Computed values

compound & theory & remark & result \\
\hline
Ba2HfS4(001) with a ScAlO3(100) overlayer & r²SCAN+rVV10 & - & work of separation 1.17 J/m²; shortest distance across 2.56 Å; interface dipole 1.24 eV \\
Pt6Si5(001) with a NbAu2(10-10) overlayer & r²SCAN+rVV10 & - & work of separation 4.05 J/m²; shortest distance across 2.61 Å; contact potential -1.09 eV \\
P63/mmc Nd(0001) on Fddd RuAl2(111) & r²SCAN+rVV10 & this method failed a lab check: work of separation & work of separation 2.57 J/m² \\
P63/mmc Ti2AlC(0001) on P63/mcm Hf5Al3N(0001) & r²SCAN+rVV10 & - & work of separation 4.06 J/m²; shortest distance across 2.71 Å; contact potential 0.259 eV \\